r2SCAN run on NiPS (P2_13) finished: max. phonon frequency = 444 cm-1, mean vibrational frequency = 263 cm-1, ΘD from the first moment of the phonon DOS = 505 K, max. phononic bandgap width = 61 cm-1, zero-point energy = 49.0 meV per atom, isochoric specific heat capacity (298 K) = 0.533 kJ/(kg K)